First-principles data

| Crystal | Space group | Case | Method | Calculated VBM–CBM gap [eV] |
|---|---|---|---|---|
| Ti2HfMoC4 | C2/m, #12 | (010) surface, 7.7 Å slab | hybrid DFT (HSE06) | 0.00 |